Calculated properties

Crystal  Symmetry  System  Method  E_surf [J/m2]  experiment
tetragonal MnCuAs(001) surface  -  -  DFT (r2SCAN)  0.81  -
HfCo2B2 (hafnium cobalt boride)  I4/mmm  (114) surface plane, NSP calculation  DFT (r2SCAN)  3.02  -
Al(110) surface  -  top layer a half layer of Al, then Al  DFT (r2SCAN)  1.15  Al (Fm-3m): mean surface energy = 0.98 J/m² (crystal-vapor)
spinel MgCo2O4(311) surface  -  NSP calculation  DFT (r2SCAN)  2.19  -